We ran r²SCAN+rVV10 on MnCl₆F₂ (C2/m) and found that its spin polarisation of the current is 7 %.
We ran r2SCAN meta-GGA on the strontium copper oxide Sr₈Cu₈O₁₇ (C2/m) and found that its spin polarisation of the current is 17 %.
We ran r2SCAN meta-GGA on Ag2CoCr2S6 (C2/m) and found that its spin polarisation of the current is 93 %.
We ran r²SCAN+U on Sr4NiRuO8 (Cmmm) and found that its spin polarisation of the current is 100 %.
When the silver hafnium chloride Ag₃HfCl₈ (C222) is calculated with r²SCAN+rVV10, the spin polarisation of the current is 0.0 %.
When the chromium tin oxide CrSnO₂ (R3̄m) is calculated with r²SCAN+U, the spin polarisation of the current is -1 %.
When the rubidium europium chloride RbEu₂Cl₆ (P3̄1m) is calculated with r²SCAN+rVV10, the spin polarisation of the current is 100 %.
We ran r²SCAN+rVV10 on the thallium cerium sulfide TlCe₄S₈ (C2/m) and found that its spin polarisation of the current is 100 %.
We ran r²SCAN+rVV10 on Ac₃N₃Br (R3̄) and found that its spin polarisation of the current is -4 %.
We ran r²SCAN+rVV10 on TbPuPBr₂ (P3m1) and found that its spin polarisation of the current is -72 %.
We ran r²SCAN+U on the cerium vanadium oxide Ce₅V₂O₁₂ (P1) and found that its spin polarisation of the current is 100 %.